formula & space group & theory & remark & result \\
\hline
scandium tantalum carbide (ScTa$_{4}$C$_{5}$) & I4/m, #87 & DFT-r2SCAN & - & volume of the conventional unit cell 224.8 Å³; number of formula units Z 2 \\
sodium beryllium arsenide (NaBeAs) & P6$_{3}$/mmc, #194 & revPBE & - & volume of the conventional unit cell (Z = 2) 118.7 Å³ \\
Sr2Pd2Zn3 & C2/m & DFT-PBEsol & - & volume of the conventional unit cell (14 atoms) 296.3 Å³ \\
ordered Cs$_{0.5}$K$_{0.5}$CaBi & P4mm, #99 & PET-OMat-S (machine-learned potential) & - & volume of the conventional unit cell 265.9 Å³; number of atoms in the cell 6 \\
yttrium rhodium aluminum germanide (YRh$_{2}$AlGe) & P4/nmm, #129 & SevenNet-0 (machine-learned potential) & - & volume of the conventional unit cell (10 atoms) 178.7 Å³ \\
potassium samarium palladium oxide (KSmPdO$_{3}$) & C2/m, #12 & DFT-r2SCAN & - & volume of the conventional unit cell (24 atoms) 366.7 Å³; volume per atom 15.28 Å³ \\
SrC6F & P-3m1 & DFT-r2SCAN & - & volume of the conventional unit cell 181.0 Å³; number of atoms in the cell 16 \\
Ag$_{2}$H$_{6}$As$_{2}$IBr & Pm, #6 & DFT-PBEsol & - & volume of the conventional unit cell (12 atoms) 216.1 Å³; volume per atom 18.01 Å³ \\
cesium nickel arsenide (CsNi$_{2}$As$_{2}$) & I4/mmm, #139 & DFT-r2SCAN & - & volume of the conventional unit cell (10 atoms) 229.2 Å³ \\
LiInSn$_{2}$ intermetallic & P4/mmm, #123 & DFT-r2SCAN & - & volume of the conventional unit cell 96.24 Å³; number of formula units Z 1 \\
SrTl intermetallic & Pm$\bar{3}$m, #221 & DFT-PBEsol & doubtful & volume of the conventional unit cell (2 atoms) 65.21 Å³; volume per atom 32.60 Å³ \\
strontium calcium oxide (SrCa$_{4}$O$_{5}$) & C2/m, #12 & rigid-ion Morse (force field) & - & volume of the conventional unit cell 284.7 Å³; number of formula units Z 2; volume per atom 14.24 Å³ \\
Sr2Ir & Fm-3m & DFT-r2SCAN & - & volume of the conventional unit cell 375.1 Å³; number of formula units Z 4 \\
beryllium tungsten chloride (BeWCl$_{5}$) & C2/m, #12 & r²SCAN+U+rVV10 & - & volume of the conventional unit cell 726.9 Å³; number of atoms in the cell 28 \\
TaNbS$_{2}$F$_{4}$ & P4/mmm, #123 & DFT-PBEsol & - & volume of the conventional unit cell 153.3 Å³; number of formula units Z 1 \\
BaNaAgSnSe$_{4}$ & C2, #5 & PET-OMat-S (machine-learned potential) & - & volume of the conventional unit cell 481.5 Å³; number of formula units Z 2 \\
K2TlTiBr6 & P-1 & r²SCAN+U+rVV10 & - & volume of the conventional unit cell 340.2 Å³; number of formula units Z 1 \\
B2 ZrRu & Pm$\bar{3}$m, #221 & DFT-r2SCAN & - & volume of the conventional unit cell (2 atoms) 34.62 Å³; volume per atom 17.31 Å³ \\
CaAu$_{5}$ intermetallic & P6/mmm, #191 & MACE-MPA-0 (machine-learned potential) & - & volume of the conventional unit cell 128.3 Å³; number of formula units Z 1 \\
silver tin telluride (Ag$_{2}$SnTe$_{2}$) & P4/nmm, #129 & HSEsol & - & volume of the conventional unit cell 253.4 Å³; number of atoms in the cell 10 \\
Nb2RuIrO8 & Imm2 & MACE-MPA-0 (machine-learned potential) & - & volume of the conventional unit cell 279.5 Å³; number of formula units Z 2 \\
C$_{16}$H$_{13}$NO$_{3}$ & P2$_{1}$, #4 & r²SCAN+rVV10 & - & volume of the conventional unit cell (66 atoms) 593.3 Å³ \\
indium sulfide (InS) & R3m, #160 & r²SCAN+D3(BJ) & - & volume of the conventional unit cell (hexagonal axes) 316.5 Å³; number of formula units Z 6 \\
Pa$_{5}$Sc$_{3}$ intermetallic & P4/mmm, #123 & DFT-r2SCAN & - & volume of the conventional unit cell 198.1 Å³; number of formula units Z 1 \\